DFT results

formula	space group	theory	result
Ba3Ga2Ge3	Cmcm	r2SCAN	interband ε_2 averaged over 800–2500 nm 16
Nb2RuSi2	P4/mbm	r2SCAN	volume 15.1 A^3/atom